Computed values

[r2SCAN] trigonal Ca3Ni2Rh2As4 (P-3m1): reflectivity at 450 nm = 41 %, reflectivity at 550 nm = 51 %, reflectivity at 633 nm = 42 %, reflectivity at 650 nm = 41 %
[r2SCAN + spin-orbit coupling] La4N2Te2S (C2/m) (remark: The undoped crystal's own electrons and holes change the coefficient by 10 μV/K or more up to 10¹⁹ per cm³ at 900 K, and the second set's often at heavier doping and lower temperature too. Those values hang on the gap, and on giving electrons and holes the same relaxation time. r2SCAN usually makes a gap too narrow. HSE06 gives these bands a gap of 1.10 eV): undoped thermopower S at 600 K with relaxation time inversely proportional to the DOS = 237 μV/K, undoped thermopower S at 900 K with relaxation time inversely proportional to the DOS = 70 μV/K
[r2SCAN] tetragonal Zr3Fe2Rh (P4/mmm): G = 50.6 GPa, tensile modulus = 134 GPa, Poisson's ratio σ = 0.32, theoretical density = 8.03 g/cm3, modulus of hydrostatic compression = 127 GPa, AU = 0.52
[HSE06] tetragonal Rb2SeBr4 (I4/mmm): theoretical band gap Eg = 2.98 eV